First-principles data

At the MACE-MPA-0+D3(BJ) (machine-learned potential) level, ytterbium magnesium antimonide (YbMg2Sb2) (P-3m1, no. 164) shows a conventional cell volume (5 atoms) of 137.4 Å³. At the r2SCAN meta-GGA level, Au3Cu3Sn5Bi intermetallic (P3m1, no. 156) shows a conventional cell volume (Z = 1) of 255.3 Å³ and a volume per atom of 21.27 Å³. At the SevenNet-0 (machine-learned potential) level, β-quartz germanium dioxide (P6222, no. 180) shows a conventional cell volume (Z = 3) of 150.9 Å³. At the PET-OMAD-S (machine-learned potential) level, HgZnTe2 (R3m) shows a conventional cell volume (hexagonal axes, 12 atoms) of 374.7 Å³ and a volume per atom of 31.22 Å³. At the HSE06 hybrid DFT level, HgCd4STe4 (R3m, no. 160) shows a conventional cell volume (hexagonal axes) of 997.7 Å³ and a number of formula units Z of 3. At the r2SCAN meta-GGA level, osmium germanide (Os3Ge7) (Im-3m, no. 229) shows a conventional cell volume of 664.8 Å³, a number of atoms in the cell of 40 and a volume per atom of 16.62 Å³. According to r2SCAN meta-GGA, chromium zinc boride (Cr3ZnB) (Cmcm, no. 63) has a conventional cell volume of 677.4 Å³ and a number of atoms in the cell of 60. At the GGA-PBEsol level, half-Heusler TiIrSb (F-43m) shows a conventional cell volume of 227.6 Å³ and a number of formula units Z of 4.